Al1 Gd1 in Pbcm / r2SCAN meta-GGA / density of states at the Fermi energy 0.58 per eV per atom
K2RuBr4Cl2 in C2/m / r2SCAN+rVV10 / electron density-of-states effective mass 11 mₑ / CB effective density of states at 300 K 9.4e+20 cm^-3 / energy offset of the next same-spin conduction band 0.00 eV / effective hole mass 2.5 mₑ / m_h* (DOS) 3.9 mₑ / valence band effective density of states N_v at 300 K 1.9e+20 cm^-3
Mg1 N1 Zr3 in Pm-3m / r2SCAN meta-GGA / shear modulus 69.7 GPa / Young's modulus of elasticity 178 GPa / transverse contraction ratio 0.28 / density 5.62 g/cm^3 / bulk modulus B 133 GPa / universal anisotropy 0.00
La2MgCoSn in P4/mmm / r2SCAN meta-GGA / shear modulus 31.3 GPa / Young's modulus of elasticity 79.2 GPa / transverse contraction ratio 0.26 / density 5.97 g/cm^3 / bulk modulus B 55.6 GPa / universal anisotropy 0.52
Mg3 O14 Zn11 in R3 / r2SCAN+rVV10 / shear modulus 86 GPa / Young's modulus of elasticity 224 GPa
K2Mg3S4 in P2/c / r2SCAN+rVV10 / shear modulus 10 GPa / Young's modulus of elasticity 27 GPa
Ti3VGe2C2 in P3m1 / r2SCAN meta-GGA / unscreened intraband plasma energy 4.28 eV / lowest principal unscreened plasma frequency 3.22 eV / lowest-energy plasmon 18.48 eV / solar absorptance α_s (opaque) 46 % / visible light transmittance of a 10 nm film 25 % / hyperbolic window width 0.00 eV
Cr3 Ge1 Ta2 in R-3m / r2SCAN meta-GGA / plasma energy 3.00 eV / Fermi velocity v_F (rms) 4.17 ×10⁵ m/s / ρ_0λ product 23.8 ×10⁻¹⁶ Ω m² / plasma frequency along the direction where it is lowest 2.92 eV / ħω_p (max) 3.16 eV / ρλ product along the best axis 21.4 ×10⁻¹⁶ Ω m²
Co1 Si1 Zr1(010) surface in Pnma, film thickness 7.6 Å / DFT-LDA (remark: doubtful: it includes the strain energy of another functional's geometry) / surface energy 2.8 J/m2
C6H10Br2HgN2S4 in P-1 / r2SCAN+rVV10 / E_form -0.2 eV per atom
Ga2 In1 Rh3 in P4/mmm / r2SCAN meta-GGA / imaginary part of the interband dielectric function at 3 eV 12 / imaginary part of the interband dielectric function at 5 eV 5.6
BaAu10Sn in Pmmm / r2SCAN meta-GGA / unscreened intraband plasma energy 4.51 eV / lowest principal unscreened plasma frequency 4.08 eV / LSPR quality factor −ε′/ε″ (λ = 633 nm) 0.58 / solar absorptance α_s (opaque) 36 % / visible light transmittance of a 10 nm film 33 % / hyperbolic window width 0.00 eV
Mg2 S2 Sn1 Te1 in P3m1 / HSE06 hybrid DFT / calculated minimum direct energy gap 2.000 eV
Ni4 O8 Sr1 in R-3m / r2SCAN meta-GGA / maximum local spin moment 1.671 μB
Bi1 Li6 O8 Ta1 in Fmm2 / G0W0+BSE / E_b^exc of the direct-exciton ground state 1.322 eV / lowest bright exciton energy 3.418 eV / real part of the complex refractive index at 589 nm with excitonic effects 1.985
Ga3 Ir2 Sr3 in Cmcm / r2SCAN meta-GGA / per-atom electron population of the occupied Ir(5d) states 8.3 / centroid of the occupied Ir 5d PDOS (E_F = 0) -2.40 eV / per-atom electron population of the occupied Ga(4s) states 1.5 / centroid of the occupied Ga 4s PDOS (E_F = 0) -6.39 eV / per-atom electron population of the occupied Ga(4p) states 2.4 / centroid of the occupied Ga 4p PDOS (E_F = 0) -2.47 eV